When monoclinic iron(III) arsenate in Cc is calculated with r2SCAN+U, the cell volume (24 atoms) is 433.4 Å³ and the volume per atom is 18.06 Å³.

When orthorhombic SiWO4 in Cmmm is calculated with PBE, the unit cell volume (Z = 2) is 114.5 Å³.

We ran PET-OMat-S (machine-learned potential) on monoclinic Ru2MoNi in P2/m and found that its cell volume V (4 atoms) is 55.02 Å³.

When hexagonal Ti4AlSiC2 in P-6m2 is calculated with r²SCAN, the unit cell volume is 107.0 Å³ and the number of atoms in the cell is 8.

We ran WC on cubic NiAuTe in F-43m and found that its unit cell volume (12 atoms) is 223.9 Å³.

When tetragonal YHgIn2 in P4/mmm is calculated with r²SCAN, the unit cell volume (4 atoms) is 95.96 Å³.

When tetragonal LaSi2NbO8 in I-4m2 is calculated with CHGNet 0.3.0+D3(BJ) (machine-learned potential), the conventional cell volume (Z = 2) is 288.2 Å³.

We ran r²SCAN on orthorhombic Rb3InSb2 in Ibam and found that its conventional cell volume is 1056 Å³, its number of atoms in the cell is 24 and its volume per atom is 43.98 Å³.

We ran PBEsol on GeSiCSn in R3m and found that its unit-cell volume (hexagonal axes) is 221.3 Å³ and its number of atoms in the cell is 12.

When tetragonal Ba3In2O6 in I4/mmm is calculated with MACE-MPA-0 (machine-learned potential), the volume of the unit cell is 398.4 Å³ and the number of atoms in the cell is 22.

When rhombohedral CaLi4P2 in R-3m is calculated with r²SCAN, the volume of the unit cell (hexagonal axes, 21 atoms) is 346.5 Å³.

We ran r2SCAN+rVV10 on Cu2MgSiS4 in Pmn21 and found that its unit cell volume (16 atoms) is 295.0 Å³.